Simulation summary

Compound & Symmetry & Theory & Result \\
\hline
Cu3ZnAl2 & Immm & DFT (PBEsol) & cell volume V 303.9 Å³; number of atoms in the cell 24; volume per atom 12.66 Å³ \\
BeGa2Se4 & I-42m & r2SCAN+rVV10 & cell volume V (14 atoms) 310.7 Å³ \\
cristobalite-type BPO$_4$ & #82 & DFT (PBEsol) & cell volume V 128.3 Å³; number of atoms in the cell 12 \\
α-Sn2P2O7 & P21/c & DFT (PBEsol) & cell volume V (22 atoms) 332.6 Å³ \\
Zn$_4$S$_3$O & #156 & DFT (PBE) & cell volume V (8 atoms) 147.1 Å³ \\
In$_2$GaAs$_2$Sb & #44 & DFT (r2SCAN) & cell volume V 342.5 Å³; number of atoms in the cell 12 \\
LaIr$_2$Ga$_3$ & #191 & DFT (r2SCAN) & cell volume V (6 atoms) 108.4 Å³; volume per atom 18.07 Å³ \\
TaNb$_6$WC$_4$ & #156 & PET-OMAD-S (machine-learned potential) & cell volume V (12 atoms) 163.1 Å³; volume per atom 13.59 Å³ \\
Pd3In & Pm-3m & DFT (r2SCAN) & cell volume V 64.28 Å³; number of atoms in the cell 4 \\
CrMoPt$_8$ & #83 & DFT (r2SCAN) & cell volume V 151.0 Å³; number of formula units Z 1 \\
Ge2 Mo1 Si2 Ta1 & Cm, #8 & DFT (PBEsol) & cell volume V 175.3 Å³; number of formula units Z 2 \\
Zr3TiN2 & Amm2 & DFT (PBEsol) & cell volume V 177.5 Å³; number of formula units Z 2 \\
Li2YAlO4 & I-42m & DFT-LDA & cell volume V (16 atoms) 157.7 Å³ \\
CaFe$_2$ScN$_3$ & #8 & DFT (r2SCAN) & cell volume V 175.3 Å³; number of formula units Z 2; volume per atom 12.52 Å³ \\
willemite-II Si$_3$N$_4$ & #220 & DFT (r2SCAN) & cell volume V (28 atoms) 267.3 Å³ \\
CuBS$_2$ & #2 & DFT (r2SCAN) & cell volume V 439.9 Å³; number of formula units Z 6 \\
MoMnFeZn & #216 & PET-OMat-S (machine-learned potential) & cell volume V (16 atoms) 200.4 Å³ \\
CdZnS$_2$ & #160 & Stillinger-Weber (force field) & cell volume V (hexagonal axes) 265.9 Å³; number of formula units Z 3 \\
CaTa$_2$O$_6$ & #136 & DFT (PBEsol) & cell volume V (Z = 2) 225.1 Å³ \\
trigonal Se & - & PBE+D3(BJ) & cell volume V 72.57 Å³; number of atoms in the cell 3 \\
Na$_3$Y$_3$TeS$_8$ & #166 & DFT (r2SCAN) & cell volume V (hexagonal axes) 1083 Å³; number of atoms in the cell 45 \\
HgSO4 & F-43m & DFT (PBE) & cell volume V (Z = 4) 618.6 Å³ \\
Hf$_4$Cu$_2$AsP & #6 & DFT (r2SCAN) & cell volume V 135.1 Å³; number of formula units Z 1; volume per atom 16.89 Å³ \\
NaBi$_2$ & #227 & DFT (PBEsol) & cell volume V 792.4 Å³; number of formula units Z 8; volume per atom 33.02 Å³ \\